Simulation summary

We ran r²SCAN+rVV10 on Tl4Ta2S11 (P-1) and found that its elastic constant C11 is 26.9 GPa, its elastic constant C12 is 18.5 GPa, its elastic constant C13 is 20.9 GPa, its elastic constant C22 is 35.5 GPa, its elastic constant C23 is 17.3 GPa and its elastic constant C33 is 37.0 GPa.
We ran r²SCAN with HSE06 band edges on interstitial O in SrSnO3 (Imma) (in the growth that favours it most) (remark: further charges may be stable; The perfect crystal gains by a distortion that a defect or a carrier set off in another calculation, so it is probably unstable at 0 K, and these numbers are for the undistorted form) and found that its formation energy (E_F = E_g/2) is 2.96 eV.
When Ag2Br13 (P-1) is calculated with r²SCAN+rVV10, the net magnetization is 0.00 μB per atom.
When Mg2Ga2PN5 (Imm2) is calculated with r²SCAN+rVV10, the calculated bandgap is 1.43 eV.
When Ba2AuAs (R3m) is calculated with r²SCAN+rVV10, the average volume per atom is 37.2 A^3/atom.
We ran DFT-r2SCAN on ZnBeSi2N4 (I-4) (at T = 300 K) and found that its a-axis lattice thermal conductivity is 49 W m-1 K-1, its b-direction phonon thermal conductivity k_ph is 49 W m-1 K-1 and its lattice thermal conductivity along the c axis is 61 W m-1 K-1.
We ran DFT-r2SCAN on Zr2TiNiPd3As4 (Pm) and found that its Zr 4d PDOS at E_F (states/eV/Zr atom) is 0.22, its Ti 3d PDOS at E_F (states/eV/Ti atom) is 0.37, its Ni 3d PDOS at E_F (states/eV/Ni atom) is 0.14, its Pd 4d PDOS at E_F (states/eV/Pd atom) is 0.076, its As 4s PDOS at E_F (states/eV/As atom) is 0.004 and its As 4p PDOS at E_F (states/eV/As atom) is 0.066.
When CsLiGeF6 (P312) is calculated with HISS, the lowest zone-centre optic mode frequency (negative when imaginary) is 49.06 cm^-1.
When orthorhombic KAlO2 (biaxial ε_∥ = -0.8%, (001) plane) is calculated with DFT-HSE06 (remark: doubtful), the hole eff. mass (directional harmonic avg.) is 3.510 m_e.
When BaSnF4 (R-3m) is calculated with DFT-r2SCAN, the m_h (∥ ab) is 2.5 m_e.
We ran r²SCAN shifted to the HSE06 gap on BaNbVO6 (P3) and found that its n(0) is 2.08, its high-frequency relative permittivity is 4.32, its RI at 589 nm is 2.15, its zero-frequency electronic birefringence Δn(0) is 0.216, its birefringence (λ = 589 nm) is 0.250 and its Abbe number is 21.
When BaBi5 (Cmmm) is calculated with r²SCAN+rVV10, the reflectivity (450 nm) is 70 %, the reflectivity (550 nm) is 68 %, the reflectivity (633 nm) is 68 % and the reflectivity (650 nm) is 67 %.